First-principles data

Task: estimate the r2SCAN+rVV10 and r2SCAN result for C₅H₁₁KO₈S (P2₁, no. 4) (remark: signs depend on the cell's orientation).
Answer: piezoelectric stress constant (e14) 0.01 C/m², piezoelectric stress constant (e16) -0.05 C/m², piezoelectric stress constant (e21) -0.06 C/m², piezoelectric stress constant (e22) 0.17 C/m², piezoelectric stress constant (e23) -0.21 C/m² and piezoelectric stress constant (e25) -0.01 C/m²

Q: What does r2SCAN+rVV10 and r2SCAN give for GeAsP (C2, no. 5) (remark: signs depend on the cell's orientation)?
A: The piezoelectric stress constant (e14) is 0.01 C/m², the piezoelectric stress constant (e16) is 0.03 C/m², the piezoelectric stress constant (e21) is 0.03 C/m², the piezoelectric stress constant (e22) is -0.11 C/m², the piezoelectric stress constant (e23) is 0.01 C/m² and the piezoelectric stress constant (e25) is -0.01 C/m².

Task: estimate the r2SCAN+rVV10 and r2SCAN result for Ga₂InSb₃ (Cc, no. 9) (remark: signs depend on the cell's orientation).
Answer: piezoelectric stress constant (e31) -0.12 C/m², piezoelectric stress constant (e32) -0.13 C/m², piezoelectric stress constant (e33) 0.24 C/m² and piezoelectric stress constant (e35) 0.00 C/m²

Q: What does r2SCAN+rVV10 and r2SCAN give for Rb₃SbS₃ (P2₁3, no. 198) (remark: signs depend on the cell's orientation)?
A: The piezoelectric stress constant (e14) is 0.04 C/m².

Task: estimate the r2SCAN meta-GGA result for CaLaGa3S7 (P21) (remark: signs depend on the cell's orientation).
Answer: piezoelectric stress constant (e14) 0.19 C/m², piezoelectric stress constant (e16) -0.23 C/m², piezoelectric stress constant (e21) -0.05 C/m², piezoelectric stress constant (e22) -0.08 C/m², piezoelectric stress constant (e23) -0.01 C/m² and piezoelectric stress constant (e25) 0.11 C/m²

Q: What does r2SCAN meta-GGA give for KBrO₃ (R3m, no. 160) (remark: signs depend on the cell's orientation)?
A: The piezoelectric stress constant (e15) is -0.43 C/m², the piezoelectric stress constant (e22) is -0.04 C/m², the piezoelectric stress constant (e31) is -0.30 C/m² and the piezoelectric stress constant (e33) is -0.87 C/m².

Q: What does r2SCAN+rVV10 and r2SCAN give for Sn₄GeTe₄Se (R3m, no. 160) (remark: signs depend on the cell's orientation)?
A: The piezoelectric stress constant (e15) is -10.7 C/m², the piezoelectric stress constant (e22) is 2.02 C/m², the piezoelectric stress constant (e31) is -0.73 C/m² and the piezoelectric stress constant (e33) is -3.73 C/m².

Q: What does r2SCAN meta-GGA give for TiZn₂ON₂ (Cmc2₁, no. 36) (remark: signs depend on the cell's orientation)?
A: The piezoelectric stress constant (e15) is -0.06 C/m², the piezoelectric stress constant (e24) is -0.47 C/m², the piezoelectric stress constant (e31) is 0.47 C/m², the piezoelectric stress constant (e32) is -0.18 C/m² and the piezoelectric stress constant (e33) is 1.11 C/m².

Task: estimate the r2SCAN meta-GGA result for Ga₂MgSiAs₄ (I4̄2m, no. 121) (remark: signs depend on the cell's orientation).
Answer: piezoelectric stress constant (e14) 0.06 C/m² and piezoelectric stress constant (e36) 0.06 C/m²

Task: estimate the r2SCAN+U and HSE06 result for Zr11VO24 (P1) (remark: signs depend on the cell's orientation).
Answer: piezoelectric stress constant (e11) 0.28 C/m², piezoelectric stress constant (e12) -0.17 C/m², piezoelectric stress constant (e13) 0.08 C/m², piezoelectric stress constant (e14) 0.02 C/m², piezoelectric stress constant (e15) -0.07 C/m² and piezoelectric stress constant (e16) -0.15 C/m²

Q: What does r2SCAN and PBEsol+U give for Sn₂MnLa₆S₁₄ (P3, no. 143) (remark: signs depend on the cell's orientation)?
A: The piezoelectric stress constant (e11) is -0.02 C/m², the piezoelectric stress constant (e14) is 0.00 C/m², the piezoelectric stress constant (e15) is -0.09 C/m², the piezoelectric stress constant (e22) is 0.02 C/m², the piezoelectric stress constant (e31) is -0.46 C/m² and the piezoelectric stress constant (e33) is 1.37 C/m².

Task: estimate the r2SCAN+rVV10 and r2SCAN result for Ga2SnTe (I-42d) (remark: signs depend on the cell's orientation).
Answer: piezoelectric stress constant (e14) 0.37 C/m² and piezoelectric stress constant (e36) 0.37 C/m²